Simulation summary

formula, space group, theory, result
intermetallic Mo4Rh, R-3m, DFT (PBEsol), "cell volume (hexagonal axes, 15 atoms) 225.9 Å³"
hafnium iron phosphide (HfFeP), Pnma, SevenNet-l3i5 (machine-learned potential), cell volume (Z = 4) 163.9 Å³; volume per atom 13.66 Å³
intermetallic AgAuHg, I4mm, r2SCAN+rVV10, cell volume (Z = 2) 110.9 Å³
calcium magnesium phosphide (CaMg5P4), P-3m1, PET-OMAD-S (machine-learned potential), cell volume 201.6 Å³; number of atoms in the cell 10; volume per atom 20.16 Å³
aluminum rhodium oxide (AlRhO2), R-3m, r2SCAN meta-GGA, "cell volume (hexagonal axes, Z = 3) 120.6 Å³; volume per atom 10.05 Å³"
BaSbAsO6, P312, DFT (PBEsol), cell volume (Z = 1) 132.3 Å³
Mg2Y4Ni2CuAg, Amm2, DFT (PBE), cell volume 435.9 Å³; number of atoms in the cell 20
YPt2B2C, I4/mmm, r2SCAN meta-GGA, cell volume (12 atoms) 154.2 Å³
copper cobalt tin sulfide (CuCo3Sn2S8), Imm2, r2SCAN meta-GGA, cell volume 498.4 Å³; number of formula units Z 2
Ge2Se, P21/m, r2SCAN+rVV10, cell volume 147.7 Å³; number of formula units Z 2
Y4Sb3Bi, Pmmm, PET-OMat-S (machine-learned potential), cell volume 242.9 Å³; number of atoms in the cell 8
PuSb, Fm-3m, MS1, cell volume (8 atoms) 235.5 Å³
cadmium antimonide (CdSb), Pbca, revTPSS, cell volume 458.5 Å³; number of atoms in the cell 16
Pd4Te5S3, R3, MACE-MPA-0 (machine-learned potential), cell volume (hexagonal axes) 800.5 Å³; number of formula units Z 3
Bi4GeS4, P-3m1, r2SCAN+D4, cell volume (9 atoms) 244.0 Å³
CsPSO6, P21/m, r2SCAN+rVV10, cell volume (18 atoms) 257.2 Å³; volume per atom 14.29 Å³
rubidium manganese chromium oxide (RbMn3CrO8), Cm, r2SCAN+rVV10, cell volume 276.4 Å³; number of formula units Z 2
Mg2Hg4SSe5, P3m1, r2SCAN meta-GGA, cell volume (Z = 1) 335.2 Å³; volume per atom 27.93 Å³
Mo3VTeSSe6, Pm, r2SCAN+D3(BJ), cell volume (12 atoms) 248.2 Å³
CsLiHf2S5, Cmcm, r2SCAN+rVV10, cell volume (Z = 4) 889.6 Å³; volume per atom 24.71 Å³
calcium cobalt ruthenium boride (Ca2CoRu3B4), P-4m2, r2SCAN meta-GGA, cell volume 148.3 Å³; number of atoms in the cell 10
lithium cadmium aluminum telluride (Li2CdAl2Te5), P3m1, HSEsol, cell volume 283.4 Å³; number of formula units Z 1; volume per atom 28.34 Å³
tungsten aluminum silicide (W3Al2Si4), C2, r2SCAN meta-GGA, cell volume (18 atoms) 250.0 Å³; volume per atom 13.89 Å³
Lu2SbPO8, P-42m, WC, cell volume (12 atoms) 135.5 Å³